Computed values

Crystal  Symmetry  Functional  Result
NiAs-type PtPb  -  r²SCAN  cell volume (Z = 2) 89.28 Å³
MgZr6Sn  P-6m2  GGA-PBEsol  cell volume V 172.7 Å³; number of atoms in the cell 8
IrCoSi2  P2_1  MACE-MPA-0 (machine-learned potential)  volume of the conventional unit cell (8 atoms) 96.91 Å³
TiTaVC2  C2  r²SCAN  unit cell volume 120.1 Å³; number of formula units Z 2
Zr3Ti2O5  C2/m  MACE-MPA-0 (machine-learned potential)  volume of the unit cell 256.4 Å³; number of formula units Z 2
InSbSe  P2/m  r²SCAN+rVV10  unit cell volume (Z = 4) 353.2 Å³; volume per atom 29.43 Å³
LiHoPd6O8  Pm-3  r²SCAN+rVV10  conventional cell volume 186.6 Å³; number of atoms in the cell 16
LiNi2O4  Imma  r²SCAN  cell volume (Z = 4) 257.9 Å³
Mg2ZnCd3SSe5  P3m1  PET-OMAD-S (machine-learned potential)  conventional cell volume (Z = 1) 311.2 Å³
YGa5Al2O12  R3  GFN1-xTB (tight binding)  cell volume (hexagonal axes, Z = 3) 627.9 Å³
La3Au2Ge2  C2/m  r²SCAN  volume of the conventional unit cell 370.0 Å³; number of formula units Z 2
ScSF  Pmmn  SevenNet-l3i5+D3(BJ) (machine-learned potential)  volume of the conventional unit cell 106.4 Å³; number of formula units Z 2
ScAgSe2  R3m  GGA-PBEsol  cell volume V (hexagonal axes) 274.8 Å³; number of atoms in the cell 12
BaAu3Sb  P4/nmm  r²SCAN  conventional cell volume (10 atoms) 255.8 Å³
La4Ni3O8  I4/mmm  GGA-PBE  cell volume 414.3 Å³; number of atoms in the cell 30; volume per atom 13.81 Å³
Mg5OSe4  I-4m2  MACE-MPA-0+D3(BJ) (machine-learned potential)  volume of the unit cell 435.1 Å³; number of atoms in the cell 20
Pb2(BO3)F  P1  r²SCAN  unit cell volume (Z = 3) 330.1 Å³
TiPtSe4  C2/m  HSE06+D3  cell volume 518.7 Å³; number of formula units Z 4
In3Ga3TeSe5  Pm  SevenNet-l3i5 (machine-learned potential)  unit cell volume 302.7 Å³; number of atoms in the cell 12
GaAl3As4  P-43m  GFN1-xTB (tight binding)  unit cell volume 177.9 Å³; number of formula units Z 1
ScZr3N  Pm-3m  LAK  unit cell volume (Z = 1) 99.15 Å³
CaY2Au3  P4/mmm  GGA-PBEsol  cell volume V (Z = 1) 135.9 Å³; volume per atom 22.65 Å³
InAg3O2  Cmme  r²SCAN  unit cell volume (Z = 4) 444.1 Å³
Hf7CrZn4N4  Cm  r²SCAN  unit cell volume (32 atoms) 480.2 Å³